compound; symmetry; theory; computed band gap [eV]; expt.
barium difluoride (BaF2); P6_3/mmc; HSE06; 7.96; BaF2 (phase not stated): band gap 10.75 eV (4.2 K, direct, from n = 1, 2 exciton series extrapolation, exciton series in ε2)